First-principles data

NiB12S11O54 in P1 by r2SCAN+rVV10 → unit cell volume 819.8 Å³, number of atoms in the cell 78, volume per atom 10.51 Å³
magnesium cyanamide (MgCN2) in I-42d by PET-OMat-S (machine-learned potential) → unit cell volume (32 atoms) 457.3 Å³
alpha-carbon monoxide in P2_13 by r2SCAN+D3(BJ) → unit cell volume 158.9 Å³, number of formula units Z 4
Ti10SiGe in C2/m by PET-OMAD-S (machine-learned potential) → unit cell volume (24 atoms) 377.9 Å³
Sr9Lu3ScGa2O18 in P-3 by r2SCAN → unit cell volume (66 atoms) 937.9 Å³
B2 YAu in Pm-3m by PET-OMAD-S (machine-learned potential) → unit cell volume 44.64 Å³, number of atoms in the cell 2
Sc2MnGa5 in I4/mmm by r2SCAN → unit cell volume (Z = 2) 269.8 Å³
D022 NbGa3 by PBEsol → unit cell volume 123.5 Å³, number of formula units Z 2, volume per atom 15.44 Å³